Crystal, Symmetry, Method, Remark, Result
TiMgCu2Se4, No. 121, HSE06+SOC, -, undoped Seebeck coefficient with scattering by density of states (900 K) -560 μV/K
NbSeBr3, No. 13, HSE06+SOC, -, undoped Seebeck coefficient with scattering by density of states (900 K) -208 μV/K
YAgSn, P63mc, HSE06+SOC, -, undoped Seebeck coefficient with scattering by density of states (300 K) 9 μV/K; undoped Seebeck coefficient with scattering by density of states (600 K) 24 μV/K; undoped Seebeck coefficient with scattering by density of states (900 K) 29 μV/K
SrMgSi, Pnma, HSE06+SOC, -, undoped Seebeck coefficient with scattering by density of states (300 K) -246 μV/K; undoped Seebeck coefficient with scattering by density of states (600 K) -217 μV/K; undoped Seebeck coefficient with scattering by density of states (900 K) -139 μV/K
Bi2O2S, No. 139, HSE06+SOC, -, undoped Seebeck coefficient with scattering by density of states (900 K) -625 μV/K
Ta2Ba3S8, No. 10, HSE06+SOC, -, undoped Seebeck coefficient with scattering by density of states (900 K) -583 μV/K
pyrite-type SiAs2, Pa-3, HSE06+SOC, -, undoped Seebeck coefficient with scattering by density of states (300 K) 5 μV/K; undoped Seebeck coefficient with scattering by density of states (600 K) 3 μV/K; undoped Seebeck coefficient with scattering by density of states (900 K) -5 μV/K
Ni4Ti2HfAs4, No. 6, HSE06+SOC, -, undoped Seebeck coefficient with scattering by density of states (300 K) 13 μV/K; undoped Seebeck coefficient with scattering by density of states (600 K) 24 μV/K; undoped Seebeck coefficient with scattering by density of states (900 K) 33 μV/K
PtHg4, Im-3m, HSE06+SOC, -, undoped Seebeck coefficient with scattering by density of states (300 K) 2 μV/K; undoped Seebeck coefficient with scattering by density of states (600 K) 1 μV/K; undoped Seebeck coefficient with scattering by density of states (900 K) -6 μV/K
3R-WS2, No. 160, r2SCAN+SOC, "The undoped crystal's own electrons and holes change the coefficient by 10 μV/K or more up to 10¹⁸ per cm³ at 900 K, and the second set's often at heavier doping and lower temperature too. Those values hang on the gap, and on giving electrons and holes the same relaxation time. r2SCAN usually makes a gap too narrow. HSE06 gives these bands a gap of 1.45 eV", undoped Seebeck coefficient with scattering by density of states (600 K) 413 μV/K; undoped Seebeck coefficient with scattering by density of states (900 K) 362 μV/K
SnCuTm, No. 194, HSE06, -, undoped Seebeck coefficient with scattering by density of states (300 K) 5 μV/K; undoped Seebeck coefficient with scattering by density of states (600 K) 7 μV/K; undoped Seebeck coefficient with scattering by density of states (900 K) 8 μV/K
KP, No. 19, HSE06+SOC, -, undoped Seebeck coefficient with scattering by density of states (900 K) -853 μV/K